- Fm-3m Au(111) on Fm-3m K2Pt(111): r2SCAN+rVV10 with HSE06 band edges (remark: this method failed a lab check: a barrier's change between two metals on one substrate) Schottky barrier height for electrons 0.80 eV, Schottky barrier height for holes 1.02 eV
- half-Heusler LuPtSb, at 300 K: DFT-r2SCAN median free path ℓ of the phonons that carry heat 36 nm, median velocity of the phonons responsible for heat conduction 1.8 km/s, median phonon lifetime (heat-carrying modes) 18 ps
- tetragonal F4 In2 Pb1 (I4/mmm, tetragonal): r2SCAN+rVV10 V/N 18.4 Å^3/atom
- tetragonal Ru1 Sc2 Zn2 (I4/mmm, tetragonal): DFT-r2SCAN minimum optical phonon frequency ω_min at the Γ point (imaginary modes negative) 114.3 cm^-1
- MgHgZn2Se4 (I-42m): r2SCAN+rVV10 V/N 24.8 Å^3/atom
- orthorhombic Te5 V1 (Cmcm, orthorhombic): r2SCAN+rVV10 V/N 31.6 Å^3/atom
- Bi₂Al₄O₉(001) (Pbam) covered by MgS(100) (Fm-3m): r2SCAN+rVV10 work of separation 0.37 J m-2, minimum atom–atom distance between film and substrate 2.03 angstrom, interface dipole 1.08 eV
- orthorhombic Co1 Ga1 Se3 (Cmc2₁, orthorhombic): PET-MAD, harmonic, on a structure that the potential relaxed and DFT didn't lowest Γ-point optical phonon frequency from a machine-learned potential (negative if imaginary) 45 cm^-1, highest Γ-point phonon frequency without LO-TO splitting (machine-learning potential) 296 cm^-1, minimum phonon frequency over cell-doubling q-points with a machine-learned interatomic potential (negative values denote imaginary frequencies) 3 cm^-1, wavenumber of the largest imaginary mode from a machine-learned force field (written as negative, 0 if absent) 0 cm^-1, highest phonon frequency from a machine-learned interatomic potential 296 cm^-1, mean phonon frequency ⟨ω⟩ (MLIP) 179 cm^-1
- hexagonal B2 Co3 Sc1 (P6/mmm, hexagonal): DFT-r2SCAN net magnetization 0.00 μB/atom
- (001)-oriented monoclinic Ag8 Cu1 surface (C2/m, monoclinic), 10.7 Å film: WC (remark: doubtful) density of electronic states g(E) within roughly 0.2 eV on either side of the Fermi level 0.285 states/eV per atom
- Ge₂₈S₅₆Se₁₆ glass: r2SCAN+rVV10 (remark: a learned potential made the glass) mean Born charge of Ge 2.41 e, mean Born charge of S -1.05 e, mean Born charge of Se -0.63 e
- Al2BiP (I-42d): r2SCAN+rVV10 shear modulus of elasticity 37.1 GPa, elastic modulus (E) 93.8 GPa, Poisson coefficient 0.26, calculated density 4.81 g/cc, B 66.3 GPa, A_U 0.56
- In2NSb (Pmc21): DFT-r2SCAN V/N 23.8 Å^3/atom
- hexagonal Er1 Pt5 (P6/mmm, hexagonal): WC degree of spin polarisation around E_F -56.97 %, highest spin moment of any atom 2.574 μ_B
- Heusler Cu₂TiAl: DFT-r2SCAN Drude plasma energy ħΩ_p 4.88 eV, RMS Fermi velocity 5.53 ×10⁵ m/s, bulk resistivity × electron mean free path 11.5 ×10⁻¹⁶ Ω m²
- chalcopyrite Ga₀.₅Al₀.₅N, Mn(Ga) center: r2SCAN with HSE06 band edges zero-phonon line (ZPL) for hole capture at q = -1 2.37 eV, reorganization energy for hole capture by the q = -1 defect 0.60 eV, average phonon energy ⟨ħω⟩ for hole trapping at a defect of charge -1 72 meV, Huang–Rhys factor S (lower bound, hole capture, q = -1) 8.3, emission maximum assuming radiative hole capture by a center of charge -1 1.78 eV
- rhombohedral Bi1 S4 Sn2 (R-3m, rhombohedral): r2SCAN+rVV10 layer thickness between outermost atomic planes 10.15 angstrom, relaxation strain of the exfoliated layer -0.9 %, repeat distance per layer in the bulk 12.78 angstrom, nearest atom-pair distance across the interlayer gap 3.56 angstrom
- Si₃N₄(10-10) (P31c) on an AlGaN₂(100) (Pmc2₁) [wurtzite (11-20)] substrate: r2SCAN+rVV10 with HSE06 band edges E_v(Si₃N₄) - E_v(AlGaN₂) 0.605 eV, E_c(Si₃N₄) - E_c(AlGaN₂) 2.36 eV
- BaPb2Te3 (Immm): r2SCAN+rVV10 shifted to the HSE06 gap calculated blueshift of the absorption onset from the bandgap 0.16 eV, direct-transition absorption onset at α = 10 × 10⁴ cm⁻¹ 2.06 eV
- monoclinic Cl8 Ga2 Pa1 (C2/m, monoclinic): r2SCAN+rVV10 magnitude of the spin contribution to the protactinium magnetic moment in the presence of SOC 0.85 μ_B, total spin moment (SOC included) 0.94 μB per formula unit
- rhombohedral Ni2 Y2 Zn15 (R-3m, rhombohedral): DFT-r2SCAN ρ × λ (worst axis) 20.3 ×10⁻¹⁶ Ω m²
- SmOCl (P4/nmm): DFT-r2SCAN elastic constant C11 164 GPa, elastic constant C12 55.0 GPa, elastic constant C13 63.4 GPa, elastic constant C33 98.9 GPa, elastic constant C44 34.9 GPa, elastic constant C66 65.8 GPa
- Ag6ZnF12 (R-3): DFT-HSE06 calculated energy gap for one spin direction 4.39 eV
- cubic Co3 Ni12 Si32 (Im-3m, cubic), no spin: DFT-r2SCAN V/N 13.0 Å^3/atom
- monoclinic Na1 Se1 (C2/m, monoclinic), on the lattice of NaS: DFT-HSE06 calculated lowest direct band-gap energy E_dir 1.786 eV
- cubic Hf1 Li1 Pd2 (Fm-3m, cubic): SCAN V/N 15.6 Å^3/atom
- rhombohedral Cl6 K2 Pb1 Zn1 (R-3, rhombohedral): r2SCAN+rVV10 calculated min. direct gap (incl. SOC) 3.71 eV
- hexagonal Ca1 Ge1 Rh3 Si1 (P-6m2, hexagonal): DFT-PBEsol minimum optical phonon frequency ω_min at the Γ point (imaginary modes negative) 82.91 cm^-1
- Ti3VZn2 (P4/mmm): DFT-r2SCAN ρ × λ (worst axis) 59.2 ×10⁻¹⁶ Ω m²
- CrB-type HfAl: DFT-r2SCAN SC transition temperature (mu star = 0.10) 0.88 K, SC transition temperature (mu star = 0.16) 0.17 K
- orthorhombic Br2 Cl1 Cs1 Pb1 (Cmcm, orthorhombic): r2SCAN+rVV10 E above hull 12 meV/atom, cohesion energy 3.23 eV per atom, calculated density 4.91 g/cc, spin-orbit-corrected formation energy per atom -1.536 eV per atom
- monoclinic Al2 Cs2 P2 S1 (C2/m, monoclinic), +2% biaxial strain in the (001) plane: DFT-PBEsol (remark: without LO-TO splitting) highest-frequency Γ mode without LO–TO splitting 413 cm^-1